Calculations on h-RuZrAs with DFT-PBEsol yield a clean-limit London penetration depth of 102 nm, a superconducting coherence length in the clean limit of 8 nm and a spread of SC gap Δ(k) over the FS of 29 %.